Simulation summary

[r2SCAN meta-GGA] V2Ru5Ge [Pbam]: total spin moment per formula unit = 0.00 μB
[rSCAN] Ge2V2Te5 [P-3m1] (remark: another spin order may be lower): total spin moment per formula unit = 4.13 μB
[DFT (PBEsol)] Tl2Ru2O7 pyrochlore (remark: the magnetic order is undecided): total spin moment per formula unit = 0.00 μB
[r2SCAN meta-GGA] Ni2AuAg [Fm-3m] (remark: another spin order may be lower): total spin moment per formula unit = 0.73 μB
[r2SCAN meta-GGA] YRh6Si4 [P-6m2]: total spin moment per formula unit = 0.00 μB
[r2SCAN meta-GGA] Sc5InGa6 [Immm]: total spin moment per formula unit = 0.00 μB
[optB86b-vdW] NbFeNi2 [I4/mmm]: total spin moment per formula unit = 1.67 μB
[r2SCAN meta-GGA] CaSc2 [P4/nmm]: total spin moment per formula unit = 0.38 μB
[r2SCAN+U] KCuMn2O6 [C2/m]: total spin moment per formula unit = 0.00 μB
[DFT (PBE)] RbNbBr3 [P63/mmc]: total spin moment per formula unit = 0.00 μB
[r2SCAN meta-GGA] Zr6CoZn5 [Immm]: total spin moment per formula unit = 0.00 μB
[r2SCAN meta-GGA] AlVW2O10 [P-4]: total spin moment per formula unit = 0.00 μB
[r2SCAN meta-GGA] Li21Pd16H21 [Pmmm]: total spin moment per formula unit = 0.00 μB
[r2SCAN meta-GGA] Fe3Al2 [Fdd2]: total spin moment per formula unit = 7.10 μB
[r2SCAN meta-GGA] Sr3IrO6 [R-3]: total spin moment per formula unit = 0.00 μB
[r2SCAN meta-GGA] PuWC2 [Pnma]: total spin moment per formula unit = 0.00 μB
[r2SCAN meta-GGA] CsTaWN4 [P31c]: total spin moment per formula unit = 0.00 μB
[DFT (PBEsol)] Hf2IrCo3 [R-3m] (remark: doubtful: it relaxed to a cell whose proportions differ from the given one's by over 8%): total spin moment per formula unit = 0.35 μB
[r2SCAN+rVV10] ZrW2O8 [C2]: total spin moment per formula unit = 0.00 μB
[r2SCAN+rVV10] La3HfBi5 [P63/mcm]: total spin moment per formula unit = 0.00 μB
[r2SCAN+rVV10] Cs4Te3Se [P2/m]: total spin moment per formula unit = 0.00 μB
[r2SCAN+U] K2Fe2VO5(PO4) [C2/m]: total spin moment per formula unit = 0.00 μB
[r2SCAN+U] Sr2FeCrO5 [P-6m2]: total spin moment per formula unit = 0.00 μB
[HSE06 hybrid DFT] tolbachite (CuCl2) (remark: in its own antiferromagnetic order): total spin moment per formula unit = 0.00 μB